Calculated properties

r²SCAN predicts that Sr2PdPt3Ga4 (space group P-4m2) has a G of 19.4 GPa, a Young's modulus of 54.8 GPa, a Poisson coefficient of 0.41, a mass density of 9.61 g/cm^3, a hydrostatic bulk modulus of 102 GPa and a universal anisotropy factor AU of 4.4.
r²SCAN gives LaZrN2 (space group R-3m) a G of 118 GPa, a Young's modulus of 292 GPa, a Poisson coefficient of 0.24, a mass density of 7.33 g/cm^3, a hydrostatic bulk modulus of 188 GPa and a universal anisotropy factor AU of 0.09.
r²SCAN gives the Ta-Pd-Al compound TaPd5Al4 (space group P4/mmm) a G of 60.2 GPa, a Young's modulus of 163 GPa, a Poisson coefficient of 0.35, a mass density of 9.37 g/cm^3, a hydrostatic bulk modulus of 183 GPa and a universal anisotropy factor AU of 1.9.
r2SCAN+rVV10 gives SeF (space group P1) a G of 6.4 GPa, a Young's modulus of 16.4 GPa, a Poisson coefficient of 0.29, a mass density of 4.01 g/cm^3, a hydrostatic bulk modulus of 10.5 GPa and a universal anisotropy factor AU of 4.5.
r²SCAN predicts that the hafnium nickel antimonide Hf2NiSb (space group P2_1/m) has a G of 66.6 GPa, a Young's modulus of 172 GPa, a Poisson coefficient of 0.29, a mass density of 11.6 g/cm^3, a hydrostatic bulk modulus of 134 GPa and a universal anisotropy factor AU of 0.62.
r²SCAN gives the bismuth cobalt sulfide BiCoS (space group P2_13) a G of 76.8 GPa, a Young's modulus of 187 GPa, a Poisson coefficient of 0.22, a mass density of 9.43 g/cm^3, a hydrostatic bulk modulus of 109 GPa and a universal anisotropy factor AU of 0.11.
r2SCAN+rVV10 predicts that P (space group P-3m1) has a G of 29.3 GPa, a Young's modulus of 68.3 GPa, a Poisson coefficient of 0.16, a mass density of 2.38 g/cm^3, a hydrostatic bulk modulus of 17.4 GPa and a universal anisotropy factor AU of 11. When P (black, Cmce) is measured, the bulk modulus is 30.4 GPa (298 K, isothermal). When P (molecular P4) is measured, the density is 1.82 g/cm³. When P (plastic crystal phase) is measured, the shear modulus is 1.8 GPa. When P (white, I-43m) is measured, the Young's modulus is 4.61 GPa and the Poisson's ratio is 0.335.
r²SCAN predicts that the barium magnesium chromium oxide BaMgCr2O8 (space group P-3m1) has a G of 28.6 GPa, a Young's modulus of 74.8 GPa, a Poisson coefficient of 0.31, a mass density of 3.52 g/cm^3, a hydrostatic bulk modulus of 63.0 GPa and a universal anisotropy factor AU of 0.61.
r2SCAN+rVV10 predicts that CsSr2Cl5 (space group Immm) has a G of 12.8 GPa, a Young's modulus of 33.1 GPa, a Poisson coefficient of 0.29, a mass density of 3.29 g/cm^3, a hydrostatic bulk modulus of 25.8 GPa and a universal anisotropy factor AU of 0.42.
r2SCAN+U gives CaLaMnNbO6 (space group Pc) a G of 32.0 GPa, a Young's modulus of 86.1 GPa, a Poisson coefficient of 0.34, a mass density of 5.09 g/cm^3, a hydrostatic bulk modulus of 65.6 GPa and a universal anisotropy factor AU of 4.3.
r²SCAN gives the Ti-W-Rh compound Ti6WRh5 (space group Cmmm) a G of 58.7 GPa, a Young's modulus of 161 GPa, a Poisson coefficient of 0.37, a mass density of 9.18 g/cm^3, a hydrostatic bulk modulus of 206 GPa and a universal anisotropy factor AU of 0.37.
r²SCAN predicts that the Mn-Fe compound Mn2Fe7 (space group P-3m1) has a G of 51 GPa.
r²SCAN predicts that the Ni-Ir compound Ni3Ir (space group Pmmn) has a G of 81.2 GPa, a Young's modulus of 219 GPa, a Poisson coefficient of 0.35, a mass density of 13.2 g/cm^3, a hydrostatic bulk modulus of 246 GPa and a universal anisotropy factor AU of 0.54.
r²SCAN gives cementite-type Pd3P a G of 36.1 GPa, a Young's modulus of 101 GPa, a Poisson coefficient of 0.40, a mass density of 9.92 g/cm^3, a hydrostatic bulk modulus of 160 GPa and a universal anisotropy factor AU of 1.4. As measured, Pd3P (Pnma) has a density of 10.275 g/cm³ (x-ray).
r²SCAN predicts that the Y-Ru-Ir-In compound Y2RuIrIn (space group Imm2) has a G of 36.9 GPa, a Young's modulus of 100 GPa, a Poisson coefficient of 0.35, a mass density of 9.04 g/cm^3, a hydrostatic bulk modulus of 113 GPa and a universal anisotropy factor AU of 0.90.
r²SCAN gives the Ag-Au compound AgAu2 (space group Immm) a G of 27 GPa and a Young's modulus of 76 GPa.